Calculated properties

| Crystal | Space group | Theory | E_hull [meV/atom] | Cohesive energy of the solid [eV per atom] | D_calc [g/cm3] | ΔHf (incl. SOC) [eV per atom] |
|---|---|---|---|---|---|---|
| TlAg2RhCl8 | P2/m | r2SCAN+rVV10 | 30 | 2.92 | 4.77 | -0.825 |